Calculated properties

r²SCAN+U gives MnO4Ti2 (I4_1/a) a Vzz(Mn) of 0.45 ×10²¹ V/m², an EFG asymmetry (Mn) of 0.00, a magnitude of e²qQ/h at the Mn site of 3.57 MHz, a highest ν_NQR(Mn) of 1.07 MHz, a Vzz(Ti) of 4.35 ×10²¹ V/m² and an EFG asymmetry (Ti) of 0.19. HSE06 with spin–orbit coupling predicts that CdTe/CdSe0.125Te0.875 on CdTe(001) has a band offset CBM(second layer) − CBM(first layer) of -0.153 eV, a band offset VBM(first layer) − VBM(second layer) of 0.028 eV, a computed bandgap of the first layer of 1.266 eV and a computed bandgap of the second layer of 1.141 eV.